Simulation summary

| Formula | System | Method | Charge-state +1 formation energy (EF at the VB maximum) [eV] | Charge-state 0 formation energy (EF at the VB maximum) [eV] | Charge-state -1 formation energy (EF at the VB maximum) [eV] | Charge-state -2 formation energy (EF at the VB maximum) [eV] |
|---|---|---|---|---|---|---|
| half-Heusler HfCoSb | point defect V_Sb, in the growth that favours it most | r2SCAN with HSE06 band edges | 4.05 | 4.78 | 5.59 | 6.56 |